Simulation summary

compound	symmetry	functional	phonon mean free path at 50% cumulative lattice thermal conductivity at 300 K (BTE, r2SCAN) [nm]	4ph scattering rate Γ_4ph normalised by the total rate for heat-carrying modes at 300 K (BTE with r2SCAN force constants) [%]
InGeTe	R-3m	r²SCAN+rVV10	83.2	17.1